| compound | space group | functional | result |
|---|---|---|---|
| VCr3Fe10 | Amm2 | PBEsol | unit cell volume 308.9 Å³; number of atoms in the cell 28; volume per atom 11.03 Å³ |
| Zr4TiNb3Ge4 | #121 | PBEsol | unit cell volume 432.9 Å³; number of formula units Z 2 |
| Ba3LaPb2 | #71 | MACE-MPA-0 (machine-learned potential) | unit cell volume 526.3 Å³; number of formula units Z 2 |
| Rb2KAlCl6 | Fm-3m | r²SCAN+rVV10 | unit cell volume (40 atoms) 1132 Å³ |